Calculated properties

cubic WRu<sub>2</sub>Zn [Fm-3m] by DFT-HSE06 → unit cell volume 222.6 Å³, number of atoms in the cell 16
tetragonal Pb<sub>4</sub>SnS<sub>5</sub> [I4/m] by DFT-PBEsol → unit cell volume (20 atoms) 506.3 Å³, volume per atom 25.32 Å³
1T-tantalum diselenide by optB88-vdW → unit cell volume (3 atoms) 68.42 Å³, volume per atom 22.81 Å³
Sr4NiAu [Pmc21] by DFT-PBEsol → unit cell volume 424.8 Å³, number of formula units Z 2, volume per atom 35.40 Å³
cubic BaF2 [Fm-3m] by PET-OMAD-S (machine-learned potential) → unit cell volume (Z = 4) 233.4 Å³
CuAu-ordered GaP<sub>0.5</sub>As<sub>0.5</sub> by DFT-r2SCAN → unit cell volume (4 atoms) 86.00 Å³
tetragonal Pt<sub>2</sub>AuH<sub>2</sub> [I4/mmm] by DFT-r2SCAN → unit cell volume (10 atoms) 110.7 Å³
orthorhombic LiMn<sub>2</sub>Zn<sub>2</sub>P<sub>3</sub> [Imm2] by r²SCAN+rVV10 → unit cell volume (Z = 2) 270.9 Å³, volume per atom 16.93 Å³